First-principles data

Within r2SCAN+rVV10, a self-trapped hole in monoclinic Tl₄SiS₄ (space group Cc) (remark: no self-trapped carrier was found) is found to have a polaron binding energy of 0.00 eV. A self-trapped hole in orthorhombic Ba₂TiS₄ (space group Pnma) was studied in r2SCAN+rVV10, where its polaron binding energy equals 0.19 eV, its level energy relative to the VBM (E − E_VBM) equals 0.75 eV and its lattice distortion energy equals 0.56 eV. Within r2SCAN+rVV10, a self-trapped hole in tetragonal Ag₂CdSiTe₄ (space group I-42m) (remark: no self-trapped carrier was found) is found to have a polaron binding energy of 0.00 eV. Within r2SCAN, a self-trapped electron in trigonal AlGeP (space group P3m1) (remark: no self-trapped carrier was found) is found to have a polaron binding energy of 0.00 eV.